Simulation summary

Compound; Space group; Theory; Result
Fe5Co3; R-3m; r²SCAN; conventional cell volume (hexagonal axes, 24 atoms) 273.6 Å³
Ir3Se2Te4; C2/m, #12; r²SCAN; "conventional cell volume 407.1 Å³; number of atoms in the cell 18"
GaCuO2; C2/m, #12; PET-MAD-S 1.6 (machine-learned potential); "conventional cell volume 87.24 Å³; number of formula units Z 2; volume per atom 10.91 Å³"
InGaTa2O8; Cm, #8; MACE-MPA-0 (machine-learned potential); "conventional cell volume 332.8 Å³; number of atoms in the cell 24"
CsCl-type LaAg; Pm-3m, #221; r²SCAN; "conventional cell volume 55.58 Å³; number of atoms in the cell 2; volume per atom 27.79 Å³"
Zr3TiCu2; P4mm, #99; r²SCAN; "conventional cell volume 109.5 Å³; number of atoms in the cell 6"
Sr2SbBr; P4/mmm, #123; PBEsol; "conventional cell volume 138.1 Å³; number of formula units Z 1; volume per atom 34.52 Å³"
CaZnV2O7; C2, #5; r2SCAN+D3(BJ)-ATM; conventional cell volume (Z = 2) 286.2 Å³